orthorhombic K2MnTiS4 (Fddd) by r2SCAN+rVV10 → mean local plus induced spin moment per Mn atom 5 μB
CuFeIBr3 (P1) by r2SCAN+U+rVV10 → mean local plus induced spin moment per Fe atom 5 μB